Calculated properties

praseodymium cadmium phosphide PrCd3P3 (P6_3/mmc, no. 194)
functional: HSE06
intrinsic carrier conc. (T = 600 K): 6.2e+15 cm⁻³
intrinsic carrier conc. (T = 900 K): 2.9e+17 cm⁻³

Li8Pb3 (R-3m)
functional: r2SCAN with spin–orbit coupling
remark: The undoped crystal's own electrons and holes change the coefficient by 10 μV/K or more up to 10²⁰ per cm³ at 300 K, up to 10²¹ at 600 K and up to 10²¹ at 900 K, and the second set's often at heavier doping and lower temperature too. Those values hang on the overlap, and on giving electrons and holes the same relaxation time. r2SCAN can close a real gap. HSE06 gives these bands no gap
intrinsic carrier conc. (T = 300 K): 3e+21 cm⁻³
intrinsic carrier conc. (T = 600 K): 3e+21 cm⁻³
intrinsic carrier conc. (T = 900 K): 3e+21 cm⁻³

Fe2P-type Pd2Ge
functional: HSE06 with spin–orbit coupling
intrinsic carrier conc. (T = 300 K): 2.6e+21 cm⁻³
intrinsic carrier conc. (T = 600 K): 2.6e+21 cm⁻³
intrinsic carrier conc. (T = 900 K): 2.7e+21 cm⁻³

SnCuAsS4 (Imma, no. 74)
functional: HSE06 with spin–orbit coupling
intrinsic carrier conc. (T = 600 K): 1.2e+17 cm⁻³
intrinsic carrier conc. (T = 900 K): 2.1e+18 cm⁻³

Y2GeNbN5 (Cmc2_1, no. 36)
functional: HSE06 with spin–orbit coupling
intrinsic carrier conc. (T = 600 K): 1.2e+15 cm⁻³
intrinsic carrier conc. (T = 900 K): 8.7e+16 cm⁻³